Computed values

Within r2SCAN+SOC, ordered Cs₁.₅RbK₀.₅As [No. 156] is found to have a magnitude of the valence-band spin splitting of 0.00 meV, a spin-splitting parameter α of the valence band of 0.07 eV Å and a spin splitting of the conduction band of 0.00 meV.

Na₃TeO₃F₃ [No. 146] was studied in PBEsol (remark: without LO-TO splitting), where its highest-frequency Γ mode without LO–TO splitting equals 761 cm⁻¹.

Within r2SCAN+rVV10, La₃YS₆ [No. 148] (temperature: 600 K) is found to have a phonon thermal conductivity (κph) of 1.9 W m⁻¹ K⁻¹, a lattice thermal conductivity without isotope scattering of 1.9 W m⁻¹ K⁻¹, a lattice thermal conductivity at a grain size of 100 nm of 1.4 W m⁻¹ K⁻¹, a phonon thermal diffusivity Dph of 1.3 mm²/s, a volumetric heat capacity at constant volume of 1.41 MJ/(m³ K) and a mode-heat-capacity-weighted average anharmonic linewidth as a percentage of frequency of 3.2.

Ga₂SeS₂ [No. 44] was studied in r2SCAN, where its ΔE_hull equals 15 meV/atom, its crystal binding energy relative to isolated atoms equals 3.59 eV atom⁻¹ and its theoretical density equals 4.09 g/cc.

ordered YFe₂Si₁.₅Ge₀.₅ [No. 38] was studied in PBEsol, where its theoretical density equals 6.301 g/cc, its mean distance to the closest neighbouring atom equals 2.402 Å, its lattice parameter along the a axis equals 5.556 Å, its length of lattice vector b equals 5.555 Å, its c-axis length equals 9.531 Å and its mean Ge–neighbor distance (5 nearest neighbors) equals 2.357 Å.

C₁₂H₁₂NO₂P [No. 4] was studied in r2SCAN+rVV10, where its main component Vzz of the EFG tensor at P equals 2.34 ×10²¹ V/m², its quadrupole asymmetry parameter for phosphorus equals 0.62, its main component Vzz of the EFG tensor at N equals -11.8 ×10²¹ V/m², its quadrupole asymmetry parameter for nitrogen equals 0.98, its modulus of the nitrogen nuclear quadrupole coupling e²Qq/h equals 5.85 MHz and its position of the highest-frequency peak in the nitrogen NQR spectrum equals 5.82 MHz.

Within r2SCAN+rVV10 with HSE06 band edges, ferroelectric orthorhombic ZrO₂(210) contacted by tetragonal TaO₂(101), fit 2 (remark: this method failed a lab check: a barrier's change between two metals on one substrate) is found to have an n-type Schottky barrier of 1.07 eV and a p-type Schottky barrier of 4.44 eV.

Within HSE06+SOC, positive charge carriers (holes) in SrHfO₃ [No. 74] is found to have a Seebeck coefficient α for a doping density of 1e+18/cm³ at 600 K of 826 uV/K, a Seebeck coefficient α for a doping density of 1e+19/cm³ at 600 K of 628 uV/K, a Seebeck coefficient α for a doping density of 1e+20/cm³ at 600 K of 430 uV/K and a Seebeck coefficient α for a doping density of 1e+21/cm³ at 600 K of 240 uV/K.

Positive charge carriers (holes) in rhombohedral BN was studied in r2SCAN+SOC, where its maximum S²σ/τ at room temperature equals 41 ×10¹⁰ W/(m K² s), its maximum S²σ/τ at 600 K equals 82 ×10¹⁰ W/(m K² s) and its maximum S²σ/τ at 900 K equals 120 ×10¹⁰ W/(m K² s).

Within r2SCAN, Mn₃C₂ [No. 62] is found to have a shear modulus of elasticity of 136 GPa, a Young's modulus (Y) of 325 GPa, a transverse contraction ratio of 0.20, a theoretical density of 6.85 g/cc, a hydrostatic bulk modulus of 177 GPa and an elastic anisotropy index Aᵁ of 0.19.

Zr₂Co₅GaB₂ [No. 127] was studied in r2SCAN, where its elastic stiffness C11 equals 307 GPa, its elastic stiffness C12 equals 88.8 GPa, its elastic stiffness C13 equals 164 GPa, its elastic stiffness C33 equals 332 GPa, its elastic stiffness C44 equals 127 GPa and its elastic stiffness C66 equals 112 GPa.

Within r2SCAN+rVV10, NiV₂Te₅ [No. 63] is found to have a nickel 3d occupation number per atom of 8.9, a mean energy of the filled nickel 3d states measured from the Fermi level of -2.17 eV, a vanadium 3d occupation number per atom of 3.9, a mean energy of the filled vanadium 3d states measured from the Fermi level of -1.78 eV, a tellurium 5s occupation number per atom of 1.9 and a mean energy of the filled tellurium 5s states measured from the Fermi level of -11.33 eV.

Within r2SCAN+rVV10, Mn₂CrSe₆ [No. 12] is found to have a monolayer total magnetic moment of 8.36 μB per formula unit, a monolayer thickness between outermost atomic centers of 2.94 Å, a monolayer strain on release from the crystal of -1.3 %, a d_interlayer (bulk) of 5.94 Å and a d_min (interlayer, atom to atom) of 3.67 Å.

Within r2SCAN, W2ZnO4 [Fd-3m] (-2.25% biaxial strain in the (111) plane) is found to have a computed Eg of 0.00 eV.

N replacing O in Na₂LuMoO₄(PO₄) [No. 73] (Wyckoff site 16f, x = 0.04, y = 0.13, z = 0.77, optimal growth conditions for forming this defect) was studied in r2SCAN with HSE06 band edges (remark: further charges may be stable), where its ΔEf(q = +3) with the Fermi energy at the VBM equals -2.49 eV, its ΔEf(q = 0) with the Fermi energy at the VBM equals 2.93 eV and its ΔEf(q = -1) with the Fermi energy at the VBM equals 5.53 eV.

Mg₁₂Co₃Ru₅ [No. 146] was studied in r2SCAN, where its highest magnetic moment on any atom equals 1.81 μ_B, its volume magnetization μ0M equals 0.25 T, its abs((N_↑ − N_↓)/(N_↑ + N_↓)) at EF equals 17 % and its lowest energy among non-FM spin configurations, referenced to FM equals 30 meV per magnetic atom.